Simulation summary

| Formula | Space group | Case | Method | Result |
|---|---|---|---|---|
| Ni3ZnN | Pm-3m | - | DFT (r2SCAN) | ε$_1$ at 633 nm 1.3; imaginary part of the dielectric function at 633 nm 13 |
| ScMgTi | P4/nmm | - | r2SCAN with spin–orbit coupling | m$_{orb}$(Ti) for M ∥ c -0.011 μB |
| BaBi$_2$O$_4$ | No. 12 | temp. 300 K | r2SCAN+rVV10 | phonon thermal conductivity in the a direction inside one 100 nm grain 0.68 W m-1 K-1; single-grain lattice thermal conductivity κ$_l$ (b axis, 100 nm grain) 4.3 W m-1 K-1; single-grain lattice thermal conductivity κ$_l$ (c axis, 100 nm grain) 1.0 W m-1 K-1 |
| CsSb(PO$_4$)$_2$ | No. 147 | n-type carriers | HSE06 with spin–orbit coupling | thermoelectric power (TEP) at 900 K with doping of 1e+18 per cubic centimetre -644 μV K⁻¹; thermoelectric power (TEP) at 900 K with doping of 1e+19 per cubic centimetre -446 μV K⁻¹; thermoelectric power (TEP) at 900 K with doping of 1e+20 per cubic centimetre -251 μV K⁻¹; thermoelectric power (TEP) at 900 K with doping of 1e+21 per cubic centimetre -71 μV K⁻¹ |
| InCrCl$_6$ | No. 5 | - | r2SCAN+U+rVV10 | magnetic moment 0.00 Bohr magnetons per atom |
| MgB$_4$ | No. 62 | (100) in-plane biaxial strain of +2.4%, no out-of-plane cell relaxation | hybrid DFT (HSE06) | average nearest-neighbor distance 1.868 Å; shortest B nearest-neighbour distance 1.720 Å; distance from B to its farthest first-shell neighbor 1.845 Å |
| LiMg2AlS4 | Pmn21 | - | hybrid DFT (HSE06) | calculated direct band gap 4.95 eV; calculated SOC-corrected band gap 4.93 eV |
| NaCd$_{12}$In | No. 226 | - | DFT (r2SCAN) | calculated electronic band gap 0.00 eV |
| Zr$_5$AgSb$_3$ | No. 193 | (10$\bar{1}$0) surface plane, Sb-terminated, with Zr beneath | DFT (r2SCAN) | Δz of surface Sb (positive away from the slab center) 0.08 Å |
| Sc$_4$AsSe$_3$ | No. 139 | - | DFT (r2SCAN) | intraband plasma frequency 4.57 eV; root-mean-square Fermi velocity 6.05 ×10⁵ m/s; ρλ 14.9 ×10⁻¹⁶ Ω m²; lowest plasma frequency ω$_p$ 2.69 eV; maximum plasma frequency 5.27 eV; ρ × λ (best axis) 11.4 ×10⁻¹⁶ Ω m² |
| Sc$_3$In$_3$ZrSe$_8$ | No. 166 | N dopant on a Se site, 18h site at (0.17, 0.83, 0.57), under the most favorable growth conditions for the defect | r2SCAN+rVV10 with HSE06 band edges | formation energy (charge 0, Fermi level at VBM) 1.20 eV; formation energy (charge -1, Fermi level at VBM) 1.20 eV |
| calcium ferrite-type SrSc$_2$O$_4$ | - | (0 0 1) surface plane, O-terminated, with SrO beneath, from the bulk band edges | hybrid DFT (HSE06) | surface ionization potential (IP) 6.36 eV |